Task: estimate the r2SCAN result for Au4CaMg2 (#139).
Answer: net magnetization 0.00 Bohr magnetons per atom

Q: What does r2SCAN+U give for CrIrO4 (Cmmm)?
A: The net magnetization is 0.27 Bohr magnetons per atom.